Computed values

When monoclinic RuAlLi₄O₆ [C2, No. 5] is calculated with r2SCAN meta-GGA, the Al-site Vzz is 0.053 ×10²¹ V/m², the η of the EFG at Al is 0.66, the absolute value of the nuclear quadrupole coupling constant of aluminum is 0.186 MHz, the frequency of the uppermost Al NQR line is 0.052 MHz, the Ru-site Vzz is 1.92 ×10²¹ V/m² and the η of the EFG at Ru is 0.36.

When monoclinic CsN₃S₂O₄ [P2₁/c, No. 14] is calculated with r2SCAN meta-GGA, the energy offset between the first and second valence bands is 0.00 eV.

When a (001)-oriented orthorhombic ZrCu₂F₈ surface [I222, No. 23] (Cu termination above 2 F) is calculated with r2SCAN meta-GGA, the atom-projected moment m of the Cu atoms closest to the surface is 0.75 Bohr magnetons.

We ran AFQMC on cohesion (against r2SCAN) on trigonal BaMg₂P₂O₈ [P-3, No. 147] and found that its change in cohesive energy on going from DFT to auxiliary-field QMC is -0.04 eV/atom.

We ran r2SCAN meta-GGA on orthorhombic ReBa₂O₅ [Pnma, No. 62] and found that its average phonon frequency is 291 cm^-1, its θD (from mean phonon frequency) is 559 K, its widest phononic band gap is 84 cm^-1, its zero-point vibrational energy is 54.2 meV per atom and its mass-specific isochoric heat capacity at 298 K is 0.302 kJ/(kg K).

When trigonal SnGePb [P3m1, No. 156] is calculated with vdW-DF3-opt2, the mean density of states in a window of roughly ±0.4 eV centred on EF is 0.370 states/eV per atom.

When orthorhombic AlCoY [Pnma, No. 62] is calculated with r2SCAN meta-GGA (remark: metallic, and in good metals electrons carry most of the heat), the ratio of bulk modulus to shear modulus is 1.81, the longitudinal speed of sound is 5.15 km/s, the transverse acoustic velocity is 2.91 km/s, the Debye velocity is 3.23 km/s, the characteristic Debye temperature Θ is 368 K and the minimum phonon thermal conductivity is 0.89 W/(m·K).

When trigonal NbTaAgS₄ [P3m1, No. 156] is calculated with r2SCAN+rVV10, the partial DOS of Ag 4d states at EF per eV and Ag atom is 0.021, the partial DOS of Ta 5d states at EF per eV and Ta atom is 1.02, the partial DOS of Nb 4d states at EF per eV and Nb atom is 0.85 and the partial DOS of S 3p states at EF per eV and S atom is 0.12.

When tetragonal Al₄GaCo₂Zr [I4/mmm, No. 139] is calculated with r2SCAN meta-GGA, the plasma frequency is 3.21 eV, the Fermi velocity vF (rms) is 3.98 ×10⁵ m/s, the ρλ is 20.1 ×10⁻¹⁶ Ω m², the min. plasma freq. is 1.97 eV, the maximum Drude plasma frequency is 3.67 eV and the ρλ product along the best axis is 15.5 ×10⁻¹⁶ Ω m².

When a nearest-neighbor Ti(Hf)–V(Hf) pair in hafnon (HfSiO₄) is calculated with r2SCAN meta-GGA (remark: Ti_Hf–v_Hf(-4) may not be converged; v_Hf(-4) may not be converged), the Eb (Ti(Hf)× + V(Hf)′′′′ ⇌ (Ti(Hf)-V(Hf))′′′′, positive means attraction) is 0.49 eV.

We ran r2SCAN+U on rhombohedral CeMo₃B₄O₁₂ [R32, No. 155] and found that its Ce 5d electron count per atom (filled states) is 1.0, its occupied Ce 5d band center relative to the valence band maximum is -5.02 eV, its Ce 4f electron count per atom (filled states) is 1.2, its occupied Ce 4f band center relative to the valence band maximum is -0.19 eV, its Mo 4d electron count per atom (filled states) is 4.0 and its occupied Mo 4d band center relative to the valence band maximum is -3.20 eV.

When the Hf(Ta) defect (15-fold site) in orthorhombic GaTa₃C [Cmcm, No. 63] (1 in 18) is calculated with r2SCAN+SOC, the mean density of states in a window of roughly ±0.4 eV centred on EF is 0.333 states/eV per atom.

When Ga4SnS7 [Pmn21] is calculated with r2SCAN meta-GGA, the ratio of bulk modulus to shear modulus is 1.34, the longitudinal speed of sound is 3.83 km/s, the transverse acoustic velocity is 2.34 km/s, the Debye velocity is 2.59 km/s, the characteristic Debye temperature Θ is 268 K and the minimum phonon thermal conductivity is 0.57 W/(m·K).

When Sc2CuIn [P4/mmm] is calculated with r2SCAN meta-GGA, the real part of the dielectric function at 633 nm is 2.3 and the ε2 at 633 nm is 17.

We ran r2SCAN meta-GGA on CaRhZn [Imma] and found that its average partial charge on calcium by Bader partitioning is 1.30 e, its average partial charge on rhodium by Bader partitioning is -1.12 e and its average partial charge on zinc by Bader partitioning is -0.18 e.

We ran r2SCAN meta-GGA on La3YO6 [P3m1] and found that its lattice parameter a is 3.871 Å, its c-axis lattice parameter is 12.11 Å, its ρ is 6.355 g/cm3 and its average nearest-neighbour interatomic distance is 2.377 Å.

We ran r2SCAN+rVV10 on hexagonal C₄H₁₂Cl₄FeP [P6₃mc, No. 186] and found that its average partial charge on iron by Bader partitioning is 1.53 e, its average partial charge on carbon by Bader partitioning is -0.78 e, its average partial charge on phosphorus by Bader partitioning is 2.88 e, its average partial charge on hydrogen by Bader partitioning is 0.09 e and its average partial charge on chlorine by Bader partitioning is -0.60 e.

When monoclinic C₁₂H₁₆Br₂MnN₈ [C2/c, No. 15] is calculated with r2SCAN+rVV10, the H 1s electron count per atom (filled states) is 0.6, the occupied H 1s band center relative to the valence band maximum is -8.08 eV, the Br 4p electron count per atom (filled states) is 5.7 and the occupied Br 4p band center relative to the valence band maximum is -2.31 eV.

We ran r2SCAN+rVV10 with HSE06 band edges on a film of Ag₂GeO₃(011) on c-BN(110) and found that its valence band step from the substrate to the film is 0.08 eV and its conduction band step from the substrate to the film is -4.47 eV.

When a nearest-neighbor Mg(C)–V(C) pair in cubic C [Fd-3m, No. 227] is calculated with r2SCAN meta-GGA (remark: Mg_C–v_C(-3) may not be converged), the (-2/-3) CTL above the VBM is 3.79 eV.

We ran r2SCAN meta-GGA on orthorhombic Sn₂PdYb [Cmcm, No. 63] and found that its density of states at the Fermi level is 0.49 per eV per atom.

When rhombohedral PbCsBr₃ [R-3c, No. 167] is calculated with evGW0@r2SCAN, the computed E_gap is 3.46 eV.

We ran r2SCAN meta-GGA on kyawthuite (BiSbO₄) [C2/c, No. 15] (at 300 K) and found that its size of cubic forces relative to harmonic forces in per cent for classical thermal motion is 14, its percentage contribution of four-phonon processes to the scattering of heat-carrying phonons is 6 and its percentage of κ_lat carried by phonon coherences is 6.

We ran r2SCAN meta-GGA on Sc11Mg9Pt4 [Cmmm] and found that its minimum Sc–Pt interatomic distance is 2.68 Å, its minimum Mg–Pt interatomic distance is 2.95 Å, its closest Mg–Mg contact distance is 3.03 Å and its minimum Sc–Mg interatomic distance is 3.04 Å.